Calculated properties

Ca2MgC3O9 (space group C2, No. 5), temperature: 300; Boltzmann equation in r2SCAN; average frequency-normalised phonon linewidth at 300 K (Boltzmann transport, r2SCAN): 8.10 %
ScBiO4 (space group Cmmm, No. 65); r2SCAN; mean on-site interatomic force constant (IFC) for Bi: 445 N/m; mean on-site interatomic force constant (IFC) for Sc: 218 N/m; mean on-site interatomic force constant (IFC) for O: 185 N/m
C31H26N2O4S2 (space group P1, No. 1); HSE06; calculated smallest direct band-gap energy E_g,dir: 1.70 eV; calculated electronic band gap E_g with SOC included: 1.70 eV
Cs2TeCl4Br2 (space group I4/mmm, No. 139), (100) slab, slab thickness = 11.3 Å; PBEsol; surface IP: 6.3 eV
amorphous Ge–As–S (28 at.% Ge, 36 at.% As and 36 at.% S); r2SCAN+rVV10 (remark: a learned potential made the glass); ρ: 3.87 g/cc
SrCaMg4O6 (space group C2/m), +0.5% biaxial strain in the (001) plane; WC; calculated bandgap energy: 3.3 eV
Sr6Bi2O11 (space group P1); r2SCAN; C24: 5.3 GPa; C25: 2.2 GPa; C26: 5.5 GPa; C34: -3.0 GPa; C35: -3.0 GPa; C36: -0.5 GPa
anatase (titanium dioxide), Ga-for-Ti substitution (Ga_{Ti}), in the growth regime where the defect forms most readily; r2SCAN with HSE06 band edges; energy of defect formation with the Fermi level at the gap centre: 1.01 eV
germanium monoxide (space group Imm2, No. 44); r2SCAN+rVV10 shifted to the HSE06 gap; long-wavelength index of refraction: 2.02; electronic dielectric constant: 4.07; RI at 589 nm: 2.11; birefringence in the long-wavelength limit: 0.275; optical anisotropy Δn (589 nm): 0.340; Abbe number: 14 [expt.: GeO (amorphous): refractive index = 1.78]
Ag (001)/YOF (0001) interface; r2SCAN+rVV10 (remark: this method failed a lab check: a work of adhesion's change between two substrates); work of separation (WoS): 0.45 J/m2; work of adhesion (limited to the metal's work of cohesion): 0.45 J/m2; Young's contact angle: 131 degrees
CrZr6Te2 (space group P-62m, No. 189); r2SCAN; V/N: 22 Å3/atom
InSr6Si2 (space group Immm, No. 71); r2SCAN; density of states at the Fermi level: 0.65 per eV per atom